Calculated properties

formula  symmetry  observed  theory  result
monoclinic As4CrRh3  Pm  -  DFT (r2SCAN)  hull distance 49 meV per atom; atomization energy per atom 4.37 eV per atom; density of states at the Fermi energy 0.40 per eV per atom; γ_bare 7.60 mJ/(mol K²); density 8.77 g/cc
tetragonal AlPt4Si3Sr2  P-4m2  -  DFT (r2SCAN)  hull distance 47 meV per atom; atomization energy per atom 5.40 eV per atom; density of states at the Fermi energy 0.51 per eV per atom; γ_bare 12.0 mJ/(mol K²); density 9.53 g/cc; formation energy with SOC -0.989 eV per atom
La8Sn5P  I-4  -  DFT (r2SCAN)  hull distance 40 meV per atom; atomization energy per atom 4.66 eV per atom; density of states at the Fermi energy 0.81 per eV per atom; γ_bare 26.9 mJ/(mol K²); density 6.28 g/cc; formation energy with SOC -1.007 eV per atom
Sc5Pt4Si6  Immm  -  DFT (r2SCAN)  hull distance 0.0 meV per atom; atomization energy per atom 5.88 eV per atom; density of states at the Fermi energy 0.27 per eV per atom; γ_bare 9.6 mJ/(mol K²); density 7.85 g/cc; formation energy with SOC -1.146 eV per atom
monoclinic FeS8Ti4  C2/m  -  DFT (r2SCAN)  hull distance 0.0 meV per atom; atomization energy per atom 5.04 eV per atom; density of states at the Fermi energy 0.44 per eV per atom; γ_bare 13.5 mJ/(mol K²); density 3.57 g/cc
orthorhombic CoNiP2  Pmc21  -  DFT (r2SCAN)  hull distance 90 meV per atom; atomization energy per atom 4.47 eV per atom; density of states at the Fermi energy 0.47 per eV per atom; γ_bare 4.40 mJ/(mol K²); density 6.31 g/cc
trigonal Ba2Bi3O9Rb  P-3m1  -  DFT (r2SCAN)  hull distance 0.0 meV per atom; atomization energy per atom 4.25 eV per atom; density of states at the Fermi energy 0.09 per eV per atom; γ_bare 3.1 mJ/(mol K²); density 7.78 g/cc; formation energy with SOC -1.672 eV per atom
Zr2AlSn  P21/m  -  DFT (r2SCAN)  hull distance 89 meV per atom; atomization energy per atom 5.11 eV per atom; density of states at the Fermi energy 0.46 per eV per atom; γ_bare 4.36 mJ/(mol K²); density 6.36 g/cc; formation energy with SOC -0.556 eV per atom
tetragonal Au6GeMn  I4/mmm  -  DFT (r2SCAN)  hull distance 87 meV per atom; atomization energy per atom 3.49 eV per atom; density of states at the Fermi energy 0.30 per eV per atom; γ_bare 5.60 mJ/(mol K²); density 15.51 g/cc; formation energy with SOC -0.038 eV per atom
orthorhombic La3Pd2Rh  Cmmm  -  DFT (r2SCAN)  hull distance 84 meV per atom; atomization energy per atom 4.99 eV per atom; density of states at the Fermi energy 0.56 per eV per atom; γ_bare 7.92 mJ/(mol K²); density 8.42 g/cc
monoclinic Ac4AuI5  C2/m  -  r2SCAN+rVV10  hull distance 24 meV per atom; atomization energy per atom 4.04 eV per atom; density of states at the Fermi energy 0.38 per eV per atom; γ_bare 8.9 mJ/(mol K²); density 6.82 g/cc; formation energy with SOC -1.395 eV per atom
Y6Mg5Ge  Cmmm  -  DFT (r2SCAN)  hull distance 61 meV per atom; atomization energy per atom 3.33 eV per atom; density of states at the Fermi energy 0.87 per eV per atom; γ_bare 24.6 mJ/(mol K²); density 3.81 g/cc
orthorhombic Al2Cu3Ni3  Pmmm  -  DFT (r2SCAN)  hull distance 24 meV per atom; atomization energy per atom 4.44 eV per atom; density of states at the Fermi energy 0.30 per eV per atom; γ_bare 5.60 mJ/(mol K²); density 7.66 g/cc
tetragonal CaGeNi2P  I4mm  -  DFT (r2SCAN)  hull distance 0.0 meV per atom; atomization energy per atom 4.48 eV per atom; density of states at the Fermi energy 0.58 per eV per atom; γ_bare 6.85 mJ/(mol K²); density 5.70 g/cc
tetragonal CuFe2NNi  P4/mmm  -  DFT (r2SCAN)  hull distance 76 meV per atom; atomization energy per atom 4.56 eV per atom; density of states at the Fermi energy 0.63 per eV per atom; γ_bare 7.45 mJ/(mol K²); density 7.69 g/cc
tetragonal C2CaMn2  I4/mmm  -  DFT (r2SCAN)  hull distance 90 meV per atom; atomization energy per atom 4.84 eV per atom; density of states at the Fermi energy 0.26 per eV per atom; γ_bare 3.05 mJ/(mol K²); density 4.64 g/cc
orthorhombic Pd3Sb3Sr2  Immm  -  r2SCAN+rVV10  hull distance 7 meV per atom; atomization energy per atom 4.09 eV per atom; density of states at the Fermi energy 0.28 per eV per atom; γ_bare 5.28 mJ/(mol K²); density 7.25 g/cc; formation energy with SOC -0.881 eV per atom
orthorhombic Co5Si  Cmmm  -  DFT (r2SCAN)  hull distance 23 meV per atom; atomization energy per atom 4.85 eV per atom; density of states at the Fermi energy 0.70 per eV per atom; γ_bare 9.90 mJ/(mol K²); density 8.23 g/cc
monoclinic Ba3BiO9Pd2  C2/c  -  DFT (r2SCAN)  hull distance 27 meV per atom; atomization energy per atom 4.56 eV per atom; density of states at the Fermi energy 0.28 per eV per atom; γ_bare 10.1 mJ/(mol K²); density 7.36 g/cc; formation energy with SOC -1.717 eV per atom
monoclinic Al5Ga7  C2/m  -  DFT (r2SCAN)  hull distance 113 meV per atom; atomization energy per atom 3.04 eV per atom; density of states at the Fermi energy 0.37 per eV per atom; γ_bare 10.4 mJ/(mol K²); density 5.12 g/cc
HfIrCu4  F-43m  -  DFT (r2SCAN)  hull distance 53 meV per atom; atomization energy per atom 5.14 eV per atom; density of states at the Fermi energy 0.86 per eV per atom; γ_bare 12.12 mJ/(mol K²); density 13.24 g/cc; formation energy with SOC -0.298 eV per atom
hexagonal SnTa2V3  P63/mmc  -  DFT (r2SCAN)  hull distance 57 meV per atom; atomization energy per atom 5.61 eV per atom; density of states at the Fermi energy 1.26 per eV per atom; γ_bare 17.82 mJ/(mol K²); density 10.95 g/cc; formation energy with SOC -0.085 eV per atom
Ca2Rh3P2  C2/m  -  DFT (r2SCAN)  hull distance 103 meV per atom; atomization energy per atom 4.82 eV per atom; density of states at the Fermi energy 0.54 per eV per atom; γ_bare 8.89 mJ/(mol K²); density 6.12 g/cc
TaNb3Ru6  P21/m  -  DFT (r2SCAN)  hull distance 64 meV per atom; atomization energy per atom 6.77 eV per atom; density of states at the Fermi energy 0.58 per eV per atom; γ_bare 13.7 mJ/(mol K²); density 11.47 g/cc; formation energy with SOC -0.266 eV per atom
tetragonal ordered Sr0.5Ca0.5RhN  P-4m2  -  DFT (r2SCAN)  hull distance 0.0 meV per atom; atomization energy per atom 4.75 eV per atom; density of states at the Fermi energy 0.39 per eV per atom; γ_bare 2.73 mJ/(mol K²); density 5.80 g/cc
trigonal C2Hf3N  P-3m1  -  DFT (r2SCAN)  hull distance 7 meV per atom; atomization energy per atom 7.94 eV per atom; density of states at the Fermi energy 0.15 per eV per atom; γ_bare 2.10 mJ/(mol K²); density 12.99 g/cc; formation energy with SOC -1.418 eV per atom
cubic LaPdRuY  F-43m  -  DFT (r2SCAN)  hull distance 115 meV per atom; atomization energy per atom 5.11 eV per atom; density of states at the Fermi energy 0.57 per eV per atom; γ_bare 5.40 mJ/(mol K²); density 8.24 g/cc
cubic Cu2NNi6  Fm-3m  -  DFT (r2SCAN)  hull distance 18 meV per atom; atomization energy per atom 4.49 eV per atom; density of states at the Fermi energy 0.68 per eV per atom; γ_bare 14.40 mJ/(mol K²); density 8.89 g/cc
orthorhombic LaRhSn  Pnma  LaRhSn (ZrNiAl type, P-62m): Sommerfeld coefficient 8.79 mJ/(mol K²) (single crystal, fit over 2-15 K, specific heat)  DFT (r2SCAN)  hull distance 0.0 meV per atom; atomization energy per atom 5.14 eV per atom; density of states at the Fermi energy 0.29 per eV per atom; γ_bare 2.04 mJ/(mol K²); density 8.58 g/cc; formation energy with SOC -0.931 eV per atom
CuNiSe4  C2/m  -  DFT (r2SCAN)  hull distance 66 meV per atom; atomization energy per atom 3.27 eV per atom; density of states at the Fermi energy 0.38 per eV per atom; γ_bare 5.34 mJ/(mol K²); density 6.55 g/cc
hexagonal La2P7Ru12  P-6  -  DFT (r2SCAN)  hull distance 0.0 meV per atom; atomization energy per atom 5.89 eV per atom; density of states at the Fermi energy 0.42 per eV per atom; γ_bare 21.0 mJ/(mol K²); density 9.24 g/cc
tetragonal O4PdSb2  P4/ncc  -  DFT (r2SCAN)  hull distance 125 meV per atom; atomization energy per atom 4.10 eV per atom; density of states at the Fermi energy 0.11 per eV per atom; γ_bare 1.89 mJ/(mol K²); density 6.28 g/cc; formation energy with SOC -1.150 eV per atom